Computed values

r2SCAN+rVV10 predicts that Ge2Te3 (space group Pnma) has a cell volume V of 613.8 Å³, a number of atoms in the cell of 20 and a volume per atom of 30.69 Å³.
DFT-r2SCAN gives ScVRh2Sb2 (space group Pmn21) a cell volume V (Z = 2) of 231.6 Å³.
DFT-PBEsol predicts that K2PdF4 (space group I4/mmm) has a cell volume V of 236.6 Å³, a number of atoms in the cell of 14 and a volume per atom of 16.90 Å³.
DFT-PBEsol predicts that Fr2Ga2As2O (space group C2/m) has a cell volume V (Z = 2) of 374.2 Å³ and a volume per atom of 26.73 Å³.
DFT-r2SCAN predicts that Mg2HgCdSe4 (space group P31m) has a cell volume V of 665.5 Å³, a number of formula units Z of 3 and a volume per atom of 27.73 Å³.
r2SCAN+rVV10 gives TlCuSe4 (space group P212121) a cell volume V of 593.8 Å³ and a number of formula units Z of 4.
r2SCAN+rVV10 gives C10H10N4O3 (space group C2) a cell volume V of 964.4 Å³ and a number of atoms in the cell of 108.
DFT-HSE06 predicts that Mg7H12F2 (space group C2/m) has a cell volume V of 643.0 Å³, a number of formula units Z of 2 and a volume per atom of 15.31 Å³.
DFT-r2SCAN gives Sr2FeH6 (space group Fm-3m) a cell volume V (Z = 4) of 405.7 Å³.
r2SCAN+rVV10 gives UTe2Br2 (space group C2/m) a cell volume V of 680.2 Å³ and a number of formula units Z of 4.
r2SCAN0 predicts that Al2Mo3O12 (space group P21/c) has a cell volume V (Z = 8) of 2011 Å³.
DFT-r2SCAN predicts that LaCuAl2Si (space group I4mm) has a cell volume V of 186.5 Å³ and a number of formula units Z of 2.